DFT results

CsRbF2 in P4/mmm was studied in PBE, where its cell volume V equals 107.0 Å³, its number of formula units Z equals 1 and its volume per atom equals 26.76 Å³.

Within MACE-MPA-0 (machine-learned potential), orthorhombic Na3AlCSe in Ima2, #46 is found to have a unit cell volume (Z = 4) of 489.0 Å³.

Within r2SCAN+rVV10, half-Heusler LuNiBi is found to have a volume of the conventional unit cell of 252.6 Å³ and a number of formula units Z of 4.

HfTiZrNi4Sb4 in I-4 was studied in N12, where its unit cell volume equals 412.9 Å³ and its number of formula units Z equals 2.

Within r2SCAN+rVV10, PbSiP$_{2}$ in P3m1, #156 is found to have a cell volume V of 104.0 Å³ and a number of formula units Z of 1.

Within Stillinger-Weber (force field), ZnCd$_{4}$SSe$_{4}$ in Imm2, #44 is found to have a unit cell volume of 520.7 Å³ and a number of atoms in the cell of 20.

Within MACE-MPA-0 (machine-learned potential), Sc$_{2}$TaNbO$_{8}$ in Immm, #71 is found to have a unit cell volume of 293.7 Å³, a number of atoms in the cell of 24 and a volume per atom of 12.24 Å³.

Within r2SCAN-L, TiNbAl$_{6}$ in Cmme, #67 is found to have a cell volume (Z = 4) of 498.3 Å³ and a volume per atom of 15.57 Å³.

B2 RhAl in Pm-3m was studied in rVV10, where its volume of the conventional unit cell (Z = 1) equals 27.53 Å³.

TaSi$_{2}$C$_{3}$ in Cmc2$_{1}$, #36 was studied in SevenNet-l3i5 (machine-learned potential), where its unit-cell volume equals 280.1 Å³ and its number of formula units Z equals 4.

AgCu$_{3}$Ni$_{2}$Sn$_{2}$ in Pmm2, #25 was studied in PET-OMat-S (machine-learned potential), where its volume of the unit cell (8 atoms) equals 117.4 Å³ and its volume per atom equals 14.68 Å³.

Within MEAM (force field), MnCoNi$_{14}$ in Amm2, #38 is found to have a unit cell volume of 352.7 Å³, a number of formula units Z of 2 and a volume per atom of 11.02 Å³.

Within HSE06, Y$_{2}$ZnPt$_{3}$ in R$\bar{3}$m, #166 is found to have a volume of the unit cell (hexagonal axes, 18 atoms) of 331.9 Å³.

Within r2SCAN, SrRu$_{2}$Sn$_{2}$ in I4/mmm, #139 is found to have a volume of the conventional unit cell (10 atoms) of 229.3 Å³.

Mg$_{2}$Ni$_{2}$AuZn$_{5}$ in P4/mbm, #127 was studied in r2SCAN, where its unit cell volume equals 293.4 Å³ and its number of formula units Z equals 2.

Within PBE, GaAlN$_{2}$ in Pmn2$_{1}$, #31 is found to have a volume of the conventional unit cell of 89.56 Å³, a number of atoms in the cell of 8 and a volume per atom of 11.19 Å³.